DFT results

Al5 Sr2 Zn3 in #115 / PET-MAD-S 1.6 (machine-learned potential) / cell volume (10 atoms) 209.9 Å³
Co1 Ga5 Tm1 in #123 / r2SCAN meta-GGA / volume of the conventional unit cell 115.8 Å³ / number of atoms in the cell 7
Cl1 Cu1 I1 O2 Sr2 in #107 / DFT (PBEsol) / cell volume (Z = 2) 280.7 Å³
Na2 O3 Zn2 in #92 / r2SCAN meta-GGA / conventional cell volume 360.4 Å³ / number of formula units Z 4 / volume per atom 12.87 Å³